DFT results

formula  symmetry  functional  total DOS at the Fermi energy calculated with SOC [per eV per atom]
InW3O9  P6mm  r²SCAN  0.11
Ba2Au6ZnAl  R-3m  r²SCAN  0.42